Simulation summary

When the Mn-Fe-Ga compound MnFe4Ga in P-1, No. 2 is calculated with r2SCAN meta-GGA, the manganese electric field gradient (Vzz) is 2.00 ×10²¹ V/m², the manganese electric field gradient (EFG) asymmetry parameter is 0.68, the magnitude of e²qQ/h at the Mn site is 16.0 MHz, the frequency of the uppermost Mn NQR line is 4.46 MHz, the gallium electric field gradient (Vzz) is -1.17 ×10²¹ V/m² and the gallium electric field gradient (EFG) asymmetry parameter is 0.62.

We ran SCAN+rVV10 on MnOF2 in P4/mmm, No. 123 and found that its net spin moment is 0.75 μB per atom.

We ran r2SCAN meta-GGA on the Ba-Zn-Al-Sn compound Ba2Zn3Al4Sn in P-4m2, No. 115 and found that its intraband plasma frequency is 4.16 eV, its root-mean-square Fermi velocity is 6.63 ×10⁵ m/s, its ρ·λ is 20.2 ×10⁻¹⁶ Ω m², its plasma frequency along the direction where it is lowest is 2.83 eV, its maximum Drude plasma frequency is 4.69 eV and its product of resistivity and electron mean free path along the most favourable axis is 16.4 ×10⁻¹⁶ Ω m².

We ran r2SCAN+rVV10 on RbTcI6 (rubidium technetium iodide) in C2/m, No. 12 and found that its formation energy per atom is -0.50 eV/atom.

When the Fe-Co compound Fe8Co in I4/mmm, No. 139 is calculated with r2SCAN meta-GGA, the reflectance dip wavelength is 400 nm and the dip reflectance is 47 %.

We ran rVV10 on C7H7IN2Te in P-1, No. 2 (at 2 GPa) and found that its computed minimum direct energy gap is 2.221 eV.

We ran r2SCAN+rVV10 on SrLaCuSe3 in Pnma and found that its formation energy per atom is -1.83 eV/atom.

When the Mn-Co-Al compound Mn2Co3Al in Cmmm, No. 65 (uniaxially strained by -1% along [001]) is calculated with PET-OMat-S (machine-learned potential), the cell volume per atom is 11.5 A^3/atom.

We ran r2SCAN meta-GGA on the (10-10) surface of MgCu2Sn in P63/mmc and found that its work function is 3.82 eV.

We ran r2SCAN+rVV10 on ScMg3TiSb4 (scandium magnesium titanium antimonide) in Cmc2_1, No. 36 and found that its cell volume per atom is 23.8 A^3/atom.

We ran r2SCAN meta-GGA on K2CuF4 (potassium copper fluoride) in Cmce, No. 64 and found that its magnetic moment at the Cu site is 0.76 μ_B.

When NaAg2US4 (sodium silver uranium sulfide) in I-4m2, No. 119 is calculated with r2SCAN meta-GGA, the DOS at the Fermi level (SOC included) is 0.13 per eV per atom.

When CaMg2Sb2(0001) [P-3m1] grown on CaCl2(110) [Pnnm] is calculated with r2SCAN+rVV10, the work per unit area to separate the interface into two free surfaces is 0.334 J/m², the shortest nearest-neighbour distance across the interface is 2.52 angstrom and the interfacial dipole energy is -0.230 eV.

When Rb2Na4Be2O5 (rubidium sodium beryllium oxide) in P4_2/mnm, No. 136 is calculated with r2SCAN meta-GGA, the rubidium electric field gradient (Vzz) is -6.17 ×10²¹ V/m², the rubidium electric field gradient (EFG) asymmetry parameter is 0.97, the magnitude of e²qQ/h at the Rb site is 19.9 MHz, the frequency of the uppermost Rb NQR line is 11.4 MHz, the beryllium electric field gradient (Vzz) is 1.24 ×10²¹ V/m² and the beryllium electric field gradient (EFG) asymmetry parameter is 0.30.

We ran r2SCAN meta-GGA on α-AgAlO2 and found that its temperature derivative of the valence band maximum energy at 300 K without thermal expansion is 0.05 meV/K, its zero-point renormalization of the valence band maximum at fixed lattice parameters is 126 meV and its fixed-lattice ΔE_VBM(300 K) is 128 meV.

When Be2TeSe in I-42d, No. 122 is calculated with r2SCAN meta-GGA, the 11 component of the elastic stiffness tensor in Voigt notation is 116 GPa, the 12 component of the elastic stiffness tensor in Voigt notation is 44.2 GPa, the 13 component of the elastic stiffness tensor in Voigt notation is 44.7 GPa, the 33 component of the elastic stiffness tensor in Voigt notation is 116 GPa, the 44 component of the elastic stiffness tensor in Voigt notation is 60.7 GPa and the 66 component of the elastic stiffness tensor in Voigt notation is 60.3 GPa.

When the Ti-Co-Zn compound TiCo2Zn in Fm-3m, No. 225 is calculated with r2SCAN + SOC, the orbital magnetic moment of cobalt with spins along c is 0.040 μ_B.

We ran r2SCAN meta-GGA on Y2CoNiGe4 (yttrium cobalt nickel germanide) in Amm2, No. 38 and found that its modulus of elasticity in shear is 45.2 GPa, its elastic modulus (E) is 120 GPa, its Poisson coefficient is 0.32, its crystallographic density Dx is 6.93 g/cm³, its bulk modulus of elasticity is 112 GPa and its universal anisotropy index A^U is 0.22.

When Hf2Ti2N3Cl2 in P-3m1 is calculated with DFT-LDA, the cell volume per atom is 13.0 A^3/atom.

When Cu3VO5 (copper vanadium oxide) in C2/m, No. 12 is calculated with r2SCAN+U, the formation energy per atom is -1.34 eV/atom.

When InSnSe3 (indium tin selenide) in P-1, No. 2 is calculated with HSE06 + SOC, the 300 K undoped thermopower along the axis of third-highest σ is 8 μV/K, the 600 K undoped thermopower along the axis of third-highest σ is 16 μV/K and the 900 K undoped thermopower along the axis of third-highest σ is 23 μV/K.

We ran r2SCAN meta-GGA on the Fe-Pt-Zn compound FePt3Zn in C2/c, No. 15 and found that its iron electric field gradient (Vzz) is -2.19 ×10²¹ V/m², its zinc electric field gradient (Vzz) is -2.38 ×10²¹ V/m², its zinc electric field gradient (EFG) asymmetry parameter is 0.20, its magnitude of e²qQ/h at the Zn site is 7.02 MHz and its frequency of the uppermost Zn NQR line is 2.09 MHz.

When a F interstitial in BaSiF6 in R-3m, No. 166 is calculated with r2SCAN with HSE06 band edges, the number of singly occupied orbitals in the +1 charge state is 0.00, the number of singly occupied orbitals in the 0 charge state is 1 and the number of singly occupied orbitals in the -1 charge state is 0.00.

When GeSi6C in Amm2 is calculated with GFN1-xTB (tight binding), the electronic density of states near the Fermi level (within about 0.4 eV) is 0.177 states/eV per atom.